DFT results

| formula | symmetry | system | method | remark | result |
|---|---|---|---|---|---|
| AsSeI | P21/c | - | r2SCAN + SOC | - | intrinsic Seebeck coefficient at 900 K with DOS scattering -590 μV K⁻¹ |
| BaCu2S2 | Pnma | - | r²SCAN | - | electronic dielectric permittivity εel (r2SCAN meta-GGA) 8.00 |
| C7H5CdN3S2 | P2_1/c, monoclinic | - | HSE | - | calculated minimum direct band gap 4.32 eV; bandgap calculated with spin–orbit coupling (SOC) 4.31 eV |
| Ni3PtO | Pm-3m, cubic | - | r2SCAN + SOC | - | mL(Pt) with spins along the c direction 0.012 Bohr magnetons; orbital moment of Pt for a-axis magnetisation 0.065 Bohr magnetons |
| RbNaPuF6 | P-31c, trigonal | - | r²SCAN | - | atomic volume 20.3 Å³ per atom |
| hexagonal BeO(10-10)/orthorhombic YAlO3(110) junction, lattice match 2 | - | - | r2SCAN+rVV10 with HSE06 band edges | - | VBO (BeO − YAlO3) 0.863 eV; CBO (BeO − YAlO3) 3.10 eV |
| BaThBr6 | Pmma | Br vacancy, site 2f at 0.25 0.5 0.04, in the growth that favours it most | r2SCAN+rVV10 with HSE06 band edges | further charges may be stable | ΔHf (EF = E_VBM + Eg/2) -0.69 eV |
| cubic LaZn(111)/hexagonal Sc2O2S(0001) interface | - | - | r2SCAN+rVV10 | - | shortest nearest-neighbor distance across the interface 2.07 Å; interfacial dipole energy 0.26 eV |
| β-Ga0.75Al1.25O3/β-Ga0.5Al1.5O3 heterostructure on β-Ga0.5Al1.5O3(−201) | - | - | a dielectric-dependent hybrid + SOC | - | CBO (β-Ga0.5Al1.5O3 − β-Ga0.75Al1.25O3) 0.191 eV; calculated energy gap of β-Ga0.75Al1.25O3 6.748 eV; calculated energy gap of β-Ga0.5Al1.5O3 7.043 eV |
| LaCm2N3 | C2/m, monoclinic | - | r²SCAN | - | main component Vzz of the EFG tensor at La -2.03 ×10²¹ V/m²; quadrupole asymmetry parameter for lanthanum 0.11; absolute value of eQV_zz/h at the lanthanum nucleus 10.1 MHz; highest-frequency La NQR line 2.16 MHz |
| C15 YNi2(100) on wolframite InNbO4(010) | - | - | r2SCAN+rVV10 with HSE06 band edges | this method failed a lab check: a barrier's change between two metals on one substrate | n-type SBH 1.05 eV; p-type SBH 3.82 eV |
| GaAlO3 | Pna2_1, orthorhombic | - | r2SCAN shifted to the HSE06 gap | - | n (E ∥ a, λ = 589 nm) 1.82; index of refraction for b-polarized light (589 nm) 1.81; n (E ∥ c, λ = 589 nm) 1.81 |
| Ti2Pd3Pt3 | R-3m | 2 + 2 superlattice | r²SCAN | doubtful: the average over energy may be far from the value at the Fermi level itself, and can even change the other way | average DOS within approximately ±0.4 eV of the Fermi level 0.632 states/eV per atom |
| Al5C3N | P63/mmc | - | r²SCAN | - | average Bader volume per Al atom 4.2 Å3; average Bader volume per C atom 20.8 Å3; average Bader volume per N atom 16.3 Å3 |
| tetragonal TlInSe2(100)/InSe(0001) [P6_3/mmc] interface | - | - | r2SCAN+rVV10 | - | interfacial work of separation 0.221 J/m2; shortest nearest-neighbor distance across the interface 3.52 Å; interfacial dipole energy 0.0855 eV |
| Ca2CoPt3Ge4 | P-4m2, tetragonal | - | r²SCAN | - | mean Bader charge on calcium atoms 1.45 e; mean Bader charge on cobalt atoms 0.00 e; mean Bader charge on platinum atoms -1.25 e; mean Bader charge on germanium atoms 0.21 e |
| Ag2ZnSnTe4 | I-4 | - | r²SCAN | - | phonon thermal conductivity along the c axis at 300 K from r2SCAN Boltzmann transport calculations 1.70 W m-1 K-1 |
| V2Ga5 contact to GaN(000-1) | - | - | r²SCAN | - | interfacial energy γ 1.38 J/m2 |
| Ti2N | P-3m1 | - | r²SCAN | - | volume magnetization μ0M 0.14 T; degree of spin polarisation at the Fermi energy -31 % |
| HfRuPtCu | Pmmm, orthorhombic | - | r²SCAN | - | stiffness matrix element C44 125 GPa; stiffness matrix element C55 126 GPa; stiffness matrix element C66 120 GPa |
| V3NiC | P2_1/m, monoclinic | - | r²SCAN | - | N(EF) 0.77 per eV per atom |
| hexagonal Zn(0001)/orthorhombic GeS(100) interface | - | - | r2SCAN+rVV10 | - | shortest nearest-neighbor distance across the interface 2.75 Å; interfacial dipole energy 0.135 eV |
| Sn2CuIn | P4/mmm | on the lattice of Ag2CuIn | GGA-PBEsol | doubtful | average electron speed at the Fermi level 11.16 10⁵ m/s |
| Sc2(SeO3)2(SeO4) | P2_1/c, monoclinic | Cl replacing O (Cl(O)), reduced coordinates (0.23, 0.53, 0.48), position 4e | r2SCAN with HSE06 band edges | - | unpaired-electron count n_unp at a net charge of +1 0.00; unpaired-electron count n_unp at a net charge of 0 1; unpaired-electron count n_unp at a net charge of -1 0.00 |